When Ta2NbCdP2S2 (Pmn21) is calculated with r2SCAN, the total spin moment is 0.00 μB/formula unit. When Nb7 W1 (I4/mmm, tetragonal) is calculated with r2SCAN, the total spin moment is 0.00 μB/formula unit.